B1 TiC by PBE -> mean linear thermal expansion coefficient at 300 K 6.028 10⁻⁶/K, mean Grüneisen parameter at 300 K 1.619, heat capacity at constant pressure at 300 K 34.98 J/(mol K), entropy at 298.15 K 25.36 J/(mol K); vs experiment: linear thermal expansion coefficient = 7.7 10⁻⁶/K (ceramic, mean up to this temperature), heat capacity = 8.04 cal/(mol K) (293 K), standard entropy = 24 J/(mol K) (NaCl type, 298 K)